Computed values

Task: estimate the DFT-r2SCAN result for RuCaO4 [P-1].
Answer: me* (DOS) 16 m₀, electron effective density of states (Nc) at 300 K 1.6e+21 per cm³, ΔE to next CB (same spin) 0.06 eV, effective mass of holes 10 m₀, mh* (DOS) 13 m₀ and effective density of states at the valence band edge at 300 K 1.2e+21 per cm³

Task: estimate the DFT-r2SCAN result for Nd2OSeF2 [P63/m].
Answer: me* (DOS) 1.3 m₀, electron effective density of states (Nc) at 300 K 3.8e+19 per cm³, energy difference between the first and second conduction bands 0.12 eV, effective mass of holes 3.7 m₀, mh* (DOS) 7.2 m₀ and effective density of states at the valence band edge at 300 K 4.9e+20 per cm³

Q: What does r2SCAN+rVV10 give for CCl2F2 (R-12) [Fdd2]?
A: The me* (DOS) is 4.8 m₀, the electron effective density of states (Nc) at 300 K is 2.6e+20 per cm³, the energy difference between the first and second conduction bands is 0.03 eV, the effective mass of holes is 11 m₀, the mh* (DOS) is 21 m₀ and the effective density of states at the valence band edge at 300 K is 2.4e+21 per cm³.

Task: estimate the r2SCAN+rVV10 result for BiAg2Rb4Sb [Amm2].
Answer: me* (DOS) 0.29 m₀, electron effective density of states (Nc) at 300 K 3.9e+18 per cm³, energy difference between the first and second conduction bands 0.05 eV, effective mass of holes 3.0 m₀, mh* (DOS) 7.9 m₀ and effective density of states at the valence band edge at 300 K 5.5e+20 per cm³

Task: estimate the DFT-r2SCAN result for AgPd2F6 [C2/m].
Answer: me* (DOS) 0.87 m₀, electron effective density of states (Nc) at 300 K 2e+19 per cm³, ΔE to next CB (same spin) 1.23 eV, ΔE from CBM to opposite-spin CBM 1.25 eV, effective mass of holes 3.3 m₀ and mh* (DOS) 2.4 m₀

Q: What does DFT-r2SCAN give for KPrSe2O8 [P21/c]?
A: The me* (DOS) is 0.65 m₀, the electron effective density of states (Nc) at 300 K is 1.3e+19 per cm³, the energy difference between the first and second conduction bands is 0.67 eV, the effective mass of holes is 13 m₀, the mh* (DOS) is 8.9 m₀ and the effective density of states at the valence band edge at 300 K is 6.7e+20 per cm³.

Task: estimate the DFT-r2SCAN result for K2PaNbO6 [P4mm].
Answer: me* (DOS) 5.1 m₀, electron effective density of states (Nc) at 300 K 2.9e+20 per cm³, energy difference between the first and second conduction bands 0.07 eV, effective mass of holes 2.7 m₀, mh* (DOS) 5.4 m₀ and effective density of states at the valence band edge at 300 K 3.2e+20 per cm³

Task: estimate the r2SCAN+U result for MgMn2P2O8 [P-1].
Answer: me* (DOS) 0.51 m₀, electron effective density of states (Nc) at 300 K 9.1e+18 per cm³, ΔE to next CB (same spin) 0.98 eV, effective mass of holes 16 m₀, mh* (DOS) 14 m₀ and effective density of states at the valence band edge at 300 K 1.3e+21 per cm³

Q: What does DFT-r2SCAN give for Cs2CeB2O6 [R-3m]?
A: The me* (DOS) is 28 m₀, the electron effective density of states (Nc) at 300 K is 3.7e+21 per cm³, the energy difference between the first and second conduction bands is 0.13 eV, the effective mass of holes is 2.5 m₀, the mh* (DOS) is 4.2 m₀ and the effective density of states at the valence band edge at 300 K is 2.1e+20 per cm³.

Q: What does r2SCAN+rVV10 give for NbTlOCl4 [Pbca]?
A: The me* (DOS) is 4.0 m₀, the electron effective density of states (Nc) at 300 K is 2e+20 per cm³, the energy difference between the first and second conduction bands is 0.00 eV, the effective mass of holes is 1.6 m₀, the mh* (DOS) is 2.0 m₀ and the effective density of states at the valence band edge at 300 K is 6.9e+19 per cm³.

Q: What does r2SCAN+rVV10 give for C10H18N4O3 [Cmcm]?
A: The me* (DOS) is 8.3 m₀, the electron effective density of states (Nc) at 300 K is 6e+20 per cm³, the energy difference between the first and second conduction bands is 0.00 eV, the effective mass of holes is 2.3 m₀, the mh* (DOS) is 9.3 m₀ and the effective density of states at the valence band edge at 300 K is 7.1e+20 per cm³.

Task: estimate the DFT-r2SCAN result for Bi2La4O9 [P1].
Answer: me* (DOS) 2.3 m₀, electron effective density of states (Nc) at 300 K 9e+19 per cm³, energy difference between the first and second conduction bands 0.28 eV, effective mass of holes 4.0 m₀, mh* (DOS) 5.6 m₀ and effective density of states at the valence band edge at 300 K 3.4e+20 per cm³

Q: What does DFT-r2SCAN give for PbMgRbCs [P21/m]?
A: The me* (DOS) is 0.14 m₀, the electron effective density of states (Nc) at 300 K is 1.3e+18 per cm³, the energy difference between the first and second conduction bands is 0.14 eV, the effective mass of holes is 2.2 m₀, the mh* (DOS) is 5.4 m₀ and the effective density of states at the valence band edge at 300 K is 3.2e+20 per cm³.

Q: What does r2SCAN+rVV10 give for In2MgTe2Se2 [C2]?
A: The me* (DOS) is 0.19 m₀, the electron effective density of states (Nc) at 300 K is 2.1e+18 per cm³, the energy difference between the first and second conduction bands is 0.80 eV, the effective mass of holes is 0.47 m₀, the mh* (DOS) is 1.3 m₀ and the effective density of states at the valence band edge at 300 K is 3.6e+19 per cm³.

Task: estimate the r2SCAN+rVV10 result for Ca5GeSe6 [C2/m].
Answer: me* (DOS) 1.1 m₀, electron effective density of states (Nc) at 300 K 2.7e+19 per cm³, energy difference between the first and second conduction bands 0.42 eV, effective mass of holes 2.2 m₀, mh* (DOS) 3.3 m₀ and effective density of states at the valence band edge at 300 K 1.5e+20 per cm³

Task: estimate the DFT-r2SCAN result for OsBaCs2O6 [Fm-3m].
Answer: me* (DOS) 1.9 m₀, electron effective density of states (Nc) at 300 K 6.5e+19 per cm³, energy difference between the first and second conduction bands 0.61 eV, effective mass of holes 5.6 m₀, mh* (DOS) 18 m₀ and effective density of states at the valence band edge at 300 K 1.9e+21 per cm³

Q: What does r2SCAN+U give for Mo3CsO8 [P-3m1]?
A: The me* (DOS) is 5.2 m₀, the electron effective density of states (Nc) at 300 K is 3e+20 per cm³, the ΔE to next CB (same spin) is 0.09 eV, the effective mass of holes is 2.9 m₀, the mh* (DOS) is 7.2 m₀ and the effective density of states at the valence band edge at 300 K is 4.8e+20 per cm³.

Q: What does DFT-r2SCAN give for CaSiF6·2H2O [P21/c]?
A: The me* (DOS) is 0.58 m₀, the electron effective density of states (Nc) at 300 K is 1.1e+19 per cm³, the energy difference between the first and second conduction bands is 1.14 eV, the effective mass of holes is 46 m₀, the mh* (DOS) is 25 m₀ and the effective density of states at the valence band edge at 300 K is 3.1e+21 per cm³.

Q: What does r2SCAN+rVV10 give for RuHgBr2F4 [C2/m]?
A: The me* (DOS) is 20 m₀, the electron effective density of states (Nc) at 300 K is 2.3e+21 per cm³, the ΔE to next CB (same spin) is 0.29 eV, the effective mass of holes is 10 m₀, the mh* (DOS) is 12 m₀ and the effective density of states at the valence band edge at 300 K is 1e+21 per cm³.

Q: What does r2SCAN+U+rVV10 give for VInK2Br6 [P-1]?
A: The me* (DOS) is 5.3 m₀, the electron effective density of states (Nc) at 300 K is 3.1e+20 per cm³, the ΔE to next CB (same spin) is 1.11 eV, the effective mass of holes is 0.53 m₀, the mh* (DOS) is 0.81 m₀ and the effective density of states at the valence band edge at 300 K is 1.8e+19 per cm³.

Task: estimate the DFT-r2SCAN result for ZnSr2BaO4 [Cmcm].
Answer: me* (DOS) 0.46 m₀, electron effective density of states (Nc) at 300 K 7.9e+18 per cm³, energy difference between the first and second conduction bands 0.64 eV, effective mass of holes 5.8 m₀, mh* (DOS) 9.7 m₀ and effective density of states at the valence band edge at 300 K 7.6e+20 per cm³

Task: estimate the DFT-r2SCAN result for TaLi8O6 [P-1].
Answer: me* (DOS) 5.6 m₀, electron effective density of states (Nc) at 300 K 3.3e+20 per cm³, ΔE to next CB (same spin) 0.17 eV, effective mass of holes 13 m₀, mh* (DOS) 10 m₀ and effective density of states at the valence band edge at 300 K 8e+20 per cm³

Task: estimate the DFT-r2SCAN result for VTaMgO6 [P42nm].
Answer: me* (DOS) 6.0 m₀, electron effective density of states (Nc) at 300 K 3.7e+20 per cm³, energy difference between the first and second conduction bands 0.20 eV, effective mass of holes 2.2 m₀, mh* (DOS) 2.3 m₀ and effective density of states at the valence band edge at 300 K 8.6e+19 per cm³

Q: What does r2SCAN+rVV10 give for Rb2NaUSe4 [P2/m]?
A: The me* (DOS) is 11 m₀, the electron effective density of states (Nc) at 300 K is 9.7e+20 per cm³, the ΔE to next CB (same spin) is 0.00 eV, the effective mass of holes is 2.1 m₀, the mh* (DOS) is 3.0 m₀ and the effective density of states at the valence band edge at 300 K is 1.3e+20 per cm³.

Q: What does r2SCAN+U give for MnZnMg14O16 [P4/mmm]?
A: The me* (DOS) is 0.37 m₀, the electron effective density of states (Nc) at 300 K is 5.6e+18 per cm³, the ΔE to next CB (same spin) is 1.37 eV, the effective mass of holes is 3.2 m₀, the mh* (DOS) is 6.6 m₀ and the effective density of states at the valence band edge at 300 K is 4.2e+20 per cm³.

Task: estimate the r2SCAN+rVV10 result for BeSe2O5 [P-1].
Answer: me* (DOS) 2.8 m₀, electron effective density of states (Nc) at 300 K 1.1e+20 per cm³, energy difference between the first and second conduction bands 0.39 eV, effective mass of holes 3.3 m₀, mh* (DOS) 7.7 m₀ and effective density of states at the valence band edge at 300 K 5.4e+20 per cm³

Q: What does DFT-r2SCAN give for V2Ba2OSe2F2 [I4/mmm]?
A: The me* (DOS) is 0.56 m₀, the electron effective density of states (Nc) at 300 K is 1e+19 per cm³, the ΔE to next CB (same spin) is 0.82 eV, the effective mass of holes is 2.4 m₀, the mh* (DOS) is 6.9 m₀ and the effective density of states at the valence band edge at 300 K is 4.6e+20 per cm³.

Q: What does r2SCAN+U give for NaGeWO5 [C2/c]?
A: The me* (DOS) is 3.1 m₀, the electron effective density of states (Nc) at 300 K is 1.4e+20 per cm³, the ΔE to next CB (same spin) is 0.00 eV, the effective mass of holes is 3.2 m₀, the mh* (DOS) is 6.5 m₀ and the effective density of states at the valence band edge at 300 K is 4.2e+20 per cm³.

Q: What does DFT-r2SCAN give for Li8N2Po [I41md]?
A: The me* (DOS) is 0.27 m₀, the electron effective density of states (Nc) at 300 K is 3.5e+18 per cm³, the energy difference between the first and second conduction bands is 0.97 eV, the effective mass of holes is 1.9 m₀, the mh* (DOS) is 3.0 m₀ and the effective density of states at the valence band edge at 300 K is 1.3e+20 per cm³.

Q: What does DFT-r2SCAN give for Ca3GeO4Cl2 [Pnma]?
A: The me* (DOS) is 0.46 m₀, the electron effective density of states (Nc) at 300 K is 7.9e+18 per cm³, the energy difference between the first and second conduction bands is 0.90 eV, the effective mass of holes is 2.4 m₀, the mh* (DOS) is 2.2 m₀ and the effective density of states at the valence band edge at 300 K is 8.4e+19 per cm³.

Task: estimate the r2SCAN+rVV10 result for BiBa6Sb2P [P21/c].
Answer: me* (DOS) 0.27 m₀, electron effective density of states (Nc) at 300 K 3.5e+18 per cm³, energy difference between the first and second conduction bands 0.48 eV, effective mass of holes 3.1 m₀, mh* (DOS) 6.1 m₀ and effective density of states at the valence band edge at 300 K 3.7e+20 per cm³

Task: estimate the r2SCAN+U result for Ruddlesden-Popper Ni2K3F7.
Answer: me* (DOS) 8.2 m₀, electron effective density of states (Nc) at 300 K 5.9e+20 per cm³, ΔE to next CB (same spin) 0.00 eV, effective mass of holes 43 m₀, mh* (DOS) 38 m₀ and effective density of states at the valence band edge at 300 K 5.9e+21 per cm³